Q: What does PET-OMat-S (machine-learned potential) give for tetragonal Ti$_8$AgPdZn$_2$ (space group #139)?
A: The cell volume is 396.9 Å³, the number of formula units Z is 2 and the volume per atom is 16.54 Å³.

Q: What does rev-vdW-DF2 give for trigonal WNbSe$_2$Te$_2$ (space group #156)?
A: The cell volume is 285.2 Å³ and the number of formula units Z is 2.

Task: estimate the PBEsol result for orthorhombic Cu$_3$In (space group #71).
Answer: unit-cell volume 109.0 Å³ and number of atoms in the cell 8

Q: What does r2SCAN give for monoclinic KVBr$_6$ (space group #12)?
A: The unit cell volume is 536.9 Å³ and the number of atoms in the cell is 16.

Q: What does PBEsol give for orthorhombic Ta$_6$W$_5$Mo (space group #71)?
A: The conventional cell volume is 395.4 Å³, the number of formula units Z is 2 and the volume per atom is 16.48 Å³.

Q: What does MACE-MPA-0+D3(BJ) (machine-learned potential) give for monoclinic MgZnBr$_4$ (space group #10)?
A: The conventional cell volume is 152.6 Å³ and the number of formula units Z is 1.

Q: What does r2SCAN give for Y3Ni11B4 (space group P6/mmm)?
A: The cell volume V (18 atoms) is 211.7 Å³.

Task: estimate the r2SCAN result for 3C-GeC.
Answer: cell volume (8 atoms) 95.31 Å³ and volume per atom 11.91 Å³

Task: estimate the r2SCAN result for orthorhombic LaCuRuGe$_2$ (space group #22).
Answer: cell volume (Z = 4) 371.3 Å³

Q: What does r2SCAN give for trigonal SrIr$_2$P$_2$ (space group #154)?
A: The unit cell volume is 278.7 Å³, the number of atoms in the cell is 15 and the volume per atom is 18.58 Å³.

Q: What does r2SCAN+U give for triclinic Co$_3$OF$_5$ (space group #2)?
A: The unit cell volume is 202.5 Å³, the number of atoms in the cell is 18 and the volume per atom is 11.25 Å³.

Q: What does r2SCAN give for orthorhombic TaNb$_3$Au (space group #65)?
A: The volume of the conventional unit cell (Z = 4) is 356.0 Å³.